Computed values

cubic V2MoFe [#225] was studied in GGA-PBEsol, where its cell volume equals 201.8 Å³ and its number of atoms in the cell equals 16. zircon-type ZrSiO4 was studied in GGA-PBEsol, where its cell volume (Z = 4) equals 262.2 Å³. Within r2SCAN-L, Sc2RhZn [P4/mmm] is found to have a cell volume of 70.53 Å³ and a number of atoms in the cell of 4. Within MACE-MPA-0 (machine-learned potential), orthorhombic Al5AsSb4 [#44] is found to have a cell volume of 569.1 Å³ and a number of formula units Z of 2. Within GGA-PBE, monoclinic LiV2O4 [#11] is found to have a cell volume of 154.6 Å³, a number of formula units Z of 2 and a volume per atom of 11.04 Å³. orthorhombic Ta2O5 [#55] was studied in r²SCAN, where its cell volume equals 242.1 Å³ and its number of formula units Z equals 2. orthorhombic K2PdF3Cl [#38] was studied in GGA-PBEsol, where its cell volume equals 274.9 Å³ and its number of atoms in the cell equals 14. Within PET-OMAD-S (machine-learned potential), orthorhombic HfTi3Si4 [#47] is found to have a cell volume of 119.5 Å³, a number of formula units Z of 1 and a volume per atom of 14.93 Å³. Within r²SCAN, La3Co [Pnma] is found to have a cell volume (16 atoms) of 474.6 Å³. Within r²SCAN, orthorhombic LiMg2TcN4 [#31] is found to have a cell volume of 200.0 Å³ and a number of atoms in the cell of 16. orthorhombic Sr5PtC2S2 [#47] was studied in r²SCAN, where its cell volume equals 279.2 Å³, its number of atoms in the cell equals 10 and its volume per atom equals 27.92 Å³. monoclinic MnCrF7 [#5] was studied in r2SCAN+U+rVV10, where its cell volume (36 atoms) equals 423.0 Å³ and its volume per atom equals 11.75 Å³.